DFT results

Within hybrid DFT (HSE06), AlPt6Ta (P4/mmm) is found to have a lowest optical phonon frequency at Γ (imaginary shown as negative) of 87.11 cm-1.
Within DFT (PBEsol), VTa2CN2 (Cm) is found to have a lowest optical phonon frequency at Γ (imaginary shown as negative) of 157.2 cm-1, an electron-phonon coupling parameter of 0.342 and a 300 K electron mean free path of 4.697 nm.
Within HISS, Na4Au2PBi (Amm2) is found to have a lowest optical phonon frequency at Γ (imaginary shown as negative) of 43.25 cm-1.
Within hybrid DFT (HSE06), CdMgSTe (P3m1) (+1% uniaxial strain along [0001]) is found to have a lowest optical phonon frequency at Γ (imaginary shown as negative) of 43.49 cm-1.
Within Stillinger-Weber (force field), Hg7Se3Te4 (R3m) is found to have a lowest optical phonon frequency at Γ (imaginary shown as negative) of 16.69 cm-1.
Within DFT (PBEsol), Zn3Mg2O5 (I-4m2) (at 6 GPa) is found to have a lowest optical phonon frequency at Γ (imaginary shown as negative) of 79.01 cm-1, a mean phonon thermal conductivity κ_ph at a temperature of 300 K of 26.25 W/(m K), an in-plane (⊥ c) lattice thermal conductivity at 300 K of 31.10 W/(m K) and a mean phonon thermal conductivity κ_ph at 300 K, excluding phonon-isotope scattering of 28.18 W/(m K).
Within hybrid DFT (HSE06), Al3GaGd (I4mm) is found to have a lowest optical phonon frequency at Γ (imaginary shown as negative) of 91.52 cm-1.
Within hybrid DFT (HSE06), Sc2MgB6 (P6/mmm) is found to have a lowest optical phonon frequency at Γ (imaginary shown as negative) of 270.1 cm-1.
YLuO3 (P21/m) was studied in MACE-MPA-0 (machine-learned potential), where its lowest optical phonon frequency at Γ (imaginary shown as negative) equals 91.03 cm-1.
ScAuTe2 (R-3m) was studied in BEEF-vdW, where its lowest optical phonon frequency at Γ (imaginary shown as negative) equals 42.81 cm-1.
Within hybrid DFT (HSE06), TaC (P-62m) is found to have a lowest optical phonon frequency at Γ (imaginary shown as negative) of 100.3 cm-1.
TiHf2Se3Te3 (P3m1) (at 1 GPa) was studied in rVV10, where its lowest optical phonon frequency at Γ (imaginary shown as negative) equals 21.10 cm-1.
NaYBi2O6 (R3) (on the lattice of NaScBi2O6) was studied in DFT (PBEsol), where its lowest optical phonon frequency at Γ (imaginary shown as negative) equals 122.2 cm-1.
ZnHg2Cd2Se5 (Imm2) was studied in PET-OMat-S (machine-learned potential), where its lowest optical phonon frequency at Γ (imaginary shown as negative) equals 20.74 cm-1, its mean phonon thermal conductivity κ_ph at a temperature of 300 K equals 1.232 W/(m K) and its mean phonon thermal conductivity κ_ph at 300 K, excluding phonon-isotope scattering equals 1.240 W/(m K).
Within MACE-MPA-0 (machine-learned potential), copper(I) tetracyanoborate (CuBC4N4) (P-43m) (-3% uniaxial strain along [001]) is found to have a lowest optical phonon frequency at Γ (imaginary shown as negative) of 101.4 cm-1.
Within DFT (PBEsol), Ta4CN3 (Cmm2) is found to have a lowest optical phonon frequency at Γ (imaginary shown as negative) of 159.8 cm-1, an electron-phonon coupling parameter of 0.282 and a 300 K electron mean free path of 7.048 nm.
AlInMgTe4 (I-4) was studied in PET-MAD-S 1.6 (machine-learned potential), where its lowest optical phonon frequency at Γ (imaginary shown as negative) equals 55.77 cm-1, its mean phonon thermal conductivity κ_ph at a temperature of 300 K equals 4.138 W/(m K), its in-plane (⊥ c) lattice thermal conductivity at 300 K equals 3.580 W/(m K), its lattice thermal conductivity parallel to c (300 K) equals 5.255 W/(m K) and its mean phonon thermal conductivity κ_ph at 300 K, excluding phonon-isotope scattering equals 4.224 W/(m K).
Within PET-MAD-S 1.6+D3(BJ) (machine-learned potential), Zn2CdTe3 (Cmc21) is found to have a lowest optical phonon frequency at Γ (imaginary shown as negative) of 37.61 cm-1.
beta-Si3N4 (P63/m) was studied in PET-OMAD-S (machine-learned potential), where its lowest optical phonon frequency at Γ (imaginary shown as negative) equals 172.5 cm-1.
BaPBiO6 (P312) (on the lattice of BaVBiO6) was studied in r2SCAN+D3(BJ)-ATM, where its lowest optical phonon frequency at Γ (imaginary shown as negative) equals 86.30 cm-1.
Within DFT (PBEsol), Al6TiHf (P4/mmm) is found to have a lowest optical phonon frequency at Γ (imaginary shown as negative) of 136.7 cm-1, a ρ_ph(300 K) in the ab plane of 10.03 uOhm cm, a phonon contribution to the c-axis resistivity at 300 K of 10.25 uOhm cm, an electron-phonon coupling parameter of 0.359 and a 300 K electron mean free path of 9.552 nm.
Within hybrid DFT (HSE06), Cu2CdSiS2Se2 (Fmm2) (at 2 GPa) is found to have a lowest optical phonon frequency at Γ (imaginary shown as negative) of 51.36 cm-1.
La2CoNiO6 (R-3) (+1.2% shear strain between [11-20] and [1-100]) was studied in DFT (r2SCAN), where its lowest optical phonon frequency at Γ (imaginary shown as negative) equals 74.34 cm-1.
Within DFT (r2SCAN), NiIrCaSi2 (I-4m2) is found to have a lowest optical phonon frequency at Γ (imaginary shown as negative) of 158.4 cm-1.
Within PET-MAD-S 1.6 (machine-learned potential), AuKRbAs (Ama2) is found to have a lowest optical phonon frequency at Γ (imaginary shown as negative) of 35.49 cm-1.
Hf2Mn3Ga (R-3m) was studied in DFT (PBEsol), where its lowest optical phonon frequency at Γ (imaginary shown as negative) equals 109.3 cm-1.
Within DFT (PBEsol), AuPd2 (I4/mmm) is found to have a lowest optical phonon frequency at Γ (imaginary shown as negative) of 101.9 cm-1.
rubidium tetrafluorozincate (Rb2ZnF4) (I4/mmm) (on the lattice of Rb2CdF4) was studied in HSE12, where its lowest optical phonon frequency at Γ (imaginary shown as negative) equals -52.33 cm-1.
Within DFT (r2SCAN), Li2ZnSiSe2S2 (C2) is found to have a lowest optical phonon frequency at Γ (imaginary shown as negative) of 83.22 cm-1, an average ε_∞ of 4.714 and a directionally averaged long-wavelength refractive index of 2.171.
Within Stillinger-Weber (force field), Hg4Se3S (Amm2) is found to have a lowest optical phonon frequency at Γ (imaginary shown as negative) of 19.62 cm-1.
Within DFT (PBEsol), SrCuSn3 (I4mm) is found to have a lowest optical phonon frequency at Γ (imaginary shown as negative) of 58.60 cm-1, a ρ_ph(300 K) in the ab plane of 14.47 uOhm cm, a phonon contribution to the c-axis resistivity at 300 K of 83.70 uOhm cm, an electron-phonon coupling parameter of 0.450 and a 300 K electron mean free path of 9.383 nm.
Within DFT (r2SCAN), Al2Ga5P3Sb4 (R3m) (+1.5% biaxial strain in the (0001) plane) is found to have a lowest optical phonon frequency at Γ (imaginary shown as negative) of 31.60 cm-1.